We ran HSE12s on TaRu5 (space group Amm2, orthorhombic) and found that its cell volume V is 166.0 Å³ and its number of formula units Z is 2.